Computed values

- Mo2V2SeTe7 [P3m1, trigonal]: PBEsol+DMFT calculated energy gap 0.00 eV
- Ni5Se8 (nickel selenide) [F-43m, cubic]: r2SCAN N(EF) 0.53 per eV per atom
- Gd4C2Br3 [Pnma, orthorhombic]: r2SCAN largest sphere-integrated spin magnetisation 7.06 μ_B, altermagnetic stabilisation energy, min E_other − min EAM -4.3 meV per magnetic atom
- GaAsSeS3 [P1, triclinic]: r²SCAN+rVV10 calculated energy gap 1.57 eV
- MnSb2F12 [P-1, triclinic]: r²SCAN+U+rVV10 Curie–Weiss θ -5.5 K
- SrLaAlO4 [I4mm], at 300 K: r2SCAN size of cubic forces relative to harmonic forces in per cent for classical thermal motion 11, percent 4-phonon contribution to τ⁻¹ of heat-carrying phonons 6, percentage contribution of tunneling to thermal conductivity 4
- Na2GeSe3 [P21/c]: r²SCAN+rVV10 shear modulus G 10.2 GPa, Young modulus 26.1 GPa, Poisson's ratio σ 0.28, calculated density 3.80 g/cm^3, inverse volume compressibility 19.5 GPa, universal elastic anisotropy index 0.99 [experiment: Na2GeSe3 (monoclinic, second modification): density = 3.72 g/cm³ (calculated from lattice parameters, X-ray)]
- Al2CuAsSe2 [I-4m2, tetragonal]: PBEsol formation energy per atom -0.54 eV per atom
- Mg2Sc6C [Fm-3m], neutral Sc vacancy, 36-atom cell, from the pure elements: PET-OMat-S (machine-learned potential) formation enthalpy 2.14 eV
- Zr-Cu compound ZrCu [Pm-3m, cubic]: r2SCAN n(Zr 4d) per atom summed over filled states 3.2, centroid of the occupied Zr 4d PDOS (EF = 0) -1.99 eV, n(Cu 3d) per atom summed over filled states 9.6, centroid of the occupied Cu 3d PDOS (EF = 0) -3.34 eV
- Pb5Ti5O14 [P1], Cl on O's site, site 1a at 0.42 0.78 0.89: HSE06 (remark: further charges may be stable) (+1/0) defect level above the top of the valence band 0.59 eV, (+1/0) defect level below the bottom of the conduction band 0.79 eV
- K2Na4Be2O5 [P42/mnm], Li on Be's site: HSE06 (remark: further charges may be stable) (0/−1) defect level above the top of the valence band 1.12 eV, (0/−1) defect level below the bottom of the conduction band 3.02 eV
- La2Ag3AuAl4 [P-4m2]: r2SCAN bare conduction-electron plasma energy Ep 4.68 eV, lowest of the three principal unscreened plasma energies 3.77 eV, energy of the lowest-lying plasmon 11.84 eV, LSPR quality factor −ε′/ε″ (λ = 633 nm) 0.19, solar absorptance of an opaque sample 38 %, luminous transmittance of a 10 nm thick film 31 %
- SnAuPt4CoCa [Pmmn, orthorhombic]: r2SCAN magnetic moment 0.00 μB per atom
- O2BiF6 [P-1, triclinic]: HSE06 calculated energy gap 2.96 eV
- Nb-Au compound Nb3Au [P4/mmm, tetragonal]: r2SCAN 4d-projected local density of states at the Fermi level per eV per niobium atom 0.88, 5d-projected local density of states at the Fermi level per eV per gold atom 0.17
- Ba3PdAs4 [Immm]: r²SCAN+rVV10 elastic constant C44 31.0 GPa, elastic constant C55 16.2 GPa, elastic constant C66 19.8 GPa
- PdAgO2 [C2/m]: PBEsol Debye temperature (elastic) 274.7 K
- Hf-Ti-Mn-In compound HfTiMnIn [P4mm, tetragonal]: r²SCAN with spin–orbit coupling spin magnetisation 0.13 T
- ZrCuSiAs-type LaMnAsO [P4/nmm]: r2SCAN EFG Vzz (La) 8.33 ×10²¹ V/m², asymmetry parameter of the electric field gradient at La 0.00, La quadrupolar coupling constant CQ (absolute value) 41.5 MHz, maximum lanthanum nuclear quadrupole resonance (NQR) frequency 8.90 MHz, EFG Vzz (Mn) 2.05 ×10²¹ V/m², asymmetry parameter of the electric field gradient at Mn 0.00
- ScAsSe [I4/mmm]: PET-OMat-S (machine-learned potential) formation energy per atom -1.21 eV per atom
- Cu2ScAlSe4 [I-42m], +1.5% biaxial strain in the (001) plane: r2SCAN static dielectric constant 10.2
- CrTe (chromium telluride) [I-4m2, tetragonal]: PBEsol+DMFT (remark: not the ground state) largest long-lived d-shell local moment in the paramagnetic state 4.180 μ_B, maximum equal-time d-shell moment 4.277 μ_B
- InAs–a-Ta2O5 interface: r²SCAN with hybrid band edges (remark: a learned potential made the glass; this method failed its lab check) conduction band discontinuity ΔEc (positive if higher in Ta2O5) 2.494 eV, valence band discontinuity ΔEv (positive if higher in InAs) 2.949 eV
- CsCdHfF7 (cesium cadmium hafnium fluoride) [Cmcm, orthorhombic]: r2SCAN conduction-band effective mass along a 0.58 m_e, electron m* (∥ c) 0.59 m_e, electron effective mass along the b axis 0.61 m_e
- TlF (thallium fluoride) [Pbcm, orthorhombic]: rev-vdW-DF2 formation energy per atom -1.79 eV per atom [experiment: formation enthalpy = -325.5 kJ/mol, or -1.687 eV/atom (rhomb, 298 K)]
- HfTa2Se6 (hafnium tantalum selenide) [C2/m, monoclinic]: r²SCAN+rVV10 formation energy per atom -1.10 eV per atom
- ZnCs2SiTe4 [Fddd, orthorhombic]: r²SCAN+rVV10 mean atomic volume 39.6 A^3/atom
- InIrO4 (indium iridium oxide) [P2_1/c, monoclinic], T = 600 K: r2SCAN size of cubic forces relative to harmonic forces in per cent for classical thermal motion 19, percent 4-phonon contribution to τ⁻¹ of heat-carrying phonons 10, percentage contribution of tunneling to thermal conductivity 4
- ReGaGe [I4mm]: r2SCAN convex hull distance ΔE_hull 35 meV atom⁻¹, cohesive energy of the solid 4.79 eV per atom, calculated density 12.62 g/cm^3, energy of formation including the spin-orbit interaction -0.010 eV per atom
- amorphous Al52B35P13 oxide: r²SCAN+rVV10 (remark: a learned potential made the glass) longitudinal speed of sound 6.20 km s⁻¹, transverse sound velocity 3.55 km s⁻¹
- ZnGdAsO [P4/nmm, tetragonal], (101) facet, top layer As, then ZnO, from the bulk band edges: HSE06 VBM depth below vacuum 5.04 eV